DFT results

formula	symmetry	theory	result
NiRh2Ir	Pmmm	DFT-r2SCAN	magnon bandwidth 158 meV; lowest magnon velocity 16 km/s
Ni1 O12 Sb3 Sr4	#229	DFT-r2SCAN	magnon bandwidth 60 meV
Ir1 Sc6 Sn2	#189	DFT-r2SCAN	magnon bandwidth 173 meV
Sr3Fe2TiO9	P4/mmm	DFT-r2SCAN	magnon bandwidth 252 meV
Ti2PdAuAl2	P-6m2	DFT-r2SCAN	magnon bandwidth 291 meV